We ran r2SCAN-L on FrPdH2 (Cmcm, no. 63) and found that its unit cell volume is 369.1 Å³ and its number of atoms in the cell is 16.

When Y2ZnAl (P4/mmm) is calculated with DFT (PBEsol), the cell volume (4 atoms) is 89.05 Å³.

When Sc8Pt3B6 (Cmmm, no. 65) is calculated with DFT (r2SCAN), the volume of the unit cell is 484.8 Å³ and the number of formula units Z is 2.

We ran GFN1-xTB (tight binding) on AlB3As4 (Imm2, no. 44) (remark: doubtful: it relaxed to a cell whose proportions differ from the given one's by over 8%) and found that its unit cell volume is 266.6 Å³ and its number of formula units Z is 2.